First-principles data

- orthorhombic MgCl₂ (Pnma): LDA TDDFT absorption depth at 30.4 nm 351.8 nm, TDDFT absorption depth at 58.4 nm 12.2 nm, 58.4 nm reflectivity calculated with time-dependent DFT 9.3 %, α⁻¹(30.4 nm)/α⁻¹(58.4 nm) 28.9
- trigonal ThCs₂Cl₆ (P3̄m1): LDA TDDFT absorption depth at 30.4 nm 90.4 nm, TDDFT absorption depth at 58.4 nm 12.3 nm, 30.4 nm reflectivity calculated with time-dependent DFT 0.48 %, 58.4 nm reflectivity calculated with time-dependent DFT 6.7 %, α⁻¹(30.4 nm)/α⁻¹(58.4 nm) 7.4